Calculated properties

formula; symmetry; case; method; remark; result
orthorhombic Ag₂HgSiS₄; Pmn2₁, no. 31; S_Hg center, in the growth that favours it most; r2SCAN with HSE06 band edges; further charges may be stable; "formation energy with Fermi level at valence band top (charge +2) 1.59 eV; formation energy with Fermi level at valence band top (charge +1) 1.58 eV; formation energy with Fermi level at valence band top (charge 0) 1.33 eV"
monoclinic MnPd₃Ga; C2/c, no. 15; -; r2SCAN meta-GGA; -; "states at the Fermi level per eV per atom of its element (Mn 3d) 0.25; states at the Fermi level per eV per atom of its element (Pd 4d) 0.19; states at the Fermi level per eV per atom of its element (Ga 4s) 0.073; states at the Fermi level per eV per atom of its element (Ga 4p) 0.40"
trigonal CsTl₃Br₈; P3̄m1, no. 164; -; r2SCAN+rVV10; -; "electron density of states mass 0.54 m_e; effective density of conduction states at 300 K 1e+19 per cm³; distance to the next conduction band 0.92 eV; hole mass 7.5 m_e; hole density of states mass 9.0 m_e; effective density of valence states at 300 K 6.8e+20 per cm³"
monoclinic ordered Sc₀.₁₂₅Ga₀.₈₇₅N; Cm, no. 8; (021) surface plane, terminated by Ga₄N₄ over ScGa₃N₄, from the bulk band edges; HSE06 hybrid DFT; -; surface ionization energy 6.66 eV
cubic Ba₂GaTaO₆; Fm3̄m, no. 225; p-type transport; r2SCAN + SOC; -; "Seebeck coefficient at 900 K (doping 1e+18 per cm³) 857 μV/K; Seebeck coefficient at 900 K (doping 1e+19 per cm³) 658 μV/K; Seebeck coefficient at 900 K (doping 1e+20 per cm³) 460 μV/K; Seebeck coefficient at 900 K (doping 1e+21 per cm³) 263 μV/K"
monoclinic AgTiO(AsO₄); C2/c, no. 15; (110) surface plane, terminated by O over AgOAs, from the bulk band edges; HSE06 hybrid DFT; -; surface electron affinity 4.59 eV
monoclinic Ga₂TaSbO₈; P2/c, no. 13; (010) surface plane; the study of adsorption in HSE06+D4 (starting from r2SCAN's structures); -; adsorption energy of H2O by HSE06+D4 -0.92 eV
cubic ordered ZnSe₀.₈₇₅S₀.₁₂₅; F4̄3m, no. 216; conduction-band electrons; HSE06 + SOC; -; "Seebeck coefficient at 600 K (doping 1e+18 per cm³) -338 μV/K; Seebeck coefficient at 600 K (doping 1e+19 per cm³) -157 μV/K; Seebeck coefficient at 600 K (doping 1e+20 per cm³) -47 μV/K"
trigonal Ca₂Mg₁₂Al₇; P3̄, no. 147; -; r2SCAN meta-GGA; -; "reflectance (450 nm) 78 %; reflectance (550 nm) 77 %; reflectance (633 nm) 76 %; reflectance (650 nm) 75 %"
Ta5TiGa2C2; Amm2; -; SCAN+rVV10; -; formation energy -0.59 eV/atom
triclinic H₂InI₅; P1, no. 1; -; MACE-MPA-0+D3(BJ) (machine-learned potential); -; bulk modulus 6 GPa
SrCaMoTe4; P2/m; -; r2SCAN+rVV10; -; "density 5.58 g/cm³; energy above competing phases 50 meV/atom; cohesive energy 4.10 eV/atom; states at Fermi level 0.11 per eV per atom"